Simulation summary

Task: estimate the r²SCAN result for Ga₃SbN₂ [Cmc2₁, #36] (remark: without LO-TO splitting).
Answer: highest Γ-point phonon frequency 581 cm-1

Q: What does PET-MAD-S 1.6 (machine-learned potential) give for Rb2SeI6 [Fm-3m] (remark: without LO-TO splitting)?
A: The highest Γ-point phonon frequency is 183 cm-1.

Task: estimate the r2SCAN with HSE06 band edges result for the Hf₅Sn₃–Si (110) interface (remark: this method failed its lab check).
Answer: Schottky barrier to the conduction band 0.35 eV and Schottky barrier to the valence band 0.77 eV

Task: estimate the r²SCAN result for lanthanum disilicate (La₂Si₂O₇) [P2₁/c, #14].
Answer: vibrational contribution to the free energy at 50 K 77 meV/atom, vibrational contribution to the free energy at 100 K 75 meV/atom, vibrational contribution to the free energy at 200 K 65 meV/atom, vibrational contribution to the free energy at 298 K 48 meV/atom, vibrational contribution to the free energy at 600 K -39 meV/atom and vibrational contribution to the free energy at 1000 K -207 meV/atom

Q: What does r2SCAN+U give for GaNbVO₆ [P4₂nm, #102]?
A: The NN V–O separation is 1.90 angstrom, the NN Nb–O separation is 1.93 angstrom and the NN Ga–O separation is 1.95 angstrom.

Task: estimate the r²SCAN result for Sr₂Al₂O₅ [Ima2, #46].
Answer: conduction-band density-of-states effective mass 0.50 m_0, effective density of states for electrons at room temperature 8.8e+18 per cm³, energy offset of the second conduction band from the first 2.30 eV, effective mass of a hole (m*_h) 1.5 m_0, hole DOS mass m_dh 3.3 m_0 and N_V (300 K) 1.5e+20 per cm³

Q: What does r2SCAN+U give for Zn₃MnO₄ [P-43m, #215]?
A: The atomic volume is 12.2 Å³ per atom.

Task: estimate the r2SCAN+rVV10 result for C₂₂H₂₂MnN₈O₆S₂ [P-1, #2].
Answer: computed band gap 1.21 eV

Q: What does HSE06 + SOC give for indium(III) telluride (In₂Te₃) [Imm2, #44]?
A: The Seebeck coefficient S_a of the undoped material at 600 K is -170 uV/K, the Seebeck coefficient S_a of the undoped material at 900 K is -116 uV/K, the intrinsic b-axis thermopower at 600 K is -806 uV/K, the intrinsic b-axis thermopower at 900 K is -636 uV/K, the thermoelectric power of the undoped crystal parallel to the c axis at 600 K is -556 uV/K and the thermoelectric power of the undoped crystal parallel to the c axis at 900 K is -419 uV/K.

Task: estimate the r²SCAN result for Rb₂Na₂IrO₄ [P2₁/c, #14].
Answer: computed band gap 1.19 eV

Task: estimate the r2SCAN+rVV10 result for C₁₅H₁₄FNO₄ [Pc, #7].
Answer: electron occupation of the 2p subshell per carbon atom 2.6, barycentre of the filled part of the C 2p band referenced to the valence band edge E_v -4.72 eV, electron occupation of the 1s subshell per hydrogen atom 0.7, barycentre of the filled part of the H 1s band referenced to the valence band edge E_v -5.22 eV, electron occupation of the 2p subshell per oxygen atom 4.5 and barycentre of the filled part of the O 2p band referenced to the valence band edge E_v -3.54 eV

Q: What does r²SCAN give for NbPt2 [Immm]?
A: The free-carrier plasma frequency is 6.33 eV, the RMS Fermi velocity is 6.75 ×10⁵ m/s, the resistivity–mean free path product (ρλ) is 8.70 ×10⁻¹⁶ Ω m², the minimum plasma frequency is 3.78 eV, the max. plasma freq. is 8.42 eV and the product of resistivity and electron mean free path along the most favourable axis is 5.04 ×10⁻¹⁶ Ω m².

Task: estimate the r²SCAN result for the (101) facet of Cu₃AsSe₂S₂ [C2, #5] (terminated by Cu₃AsSe₂S₂ over Cu₃AsSe₂S₂).
Answer: vertical relaxation of surface sulfur (negative towards the centre of the slab) 0.00 angstrom and vertical relaxation of surface arsenic (negative towards the centre of the slab) 0.13 angstrom

Task: estimate the SOGGA result for ScTiHf₂Pd₁₂ [I4/mmm, #139].
Answer: atomic volume 15.0 Å³ per atom

Task: estimate the HSE06+D3(BJ) result for C2H2Cl4 [P21/c] (at 2 GPa).
Answer: computed E_g (direct) 6.574 eV

Q: What does r2SCAN, from the optical spectrum give for Ru3Ge7 [Im-3m]?
A: The plasma frequency ω_p of the free electrons is 3.08 eV.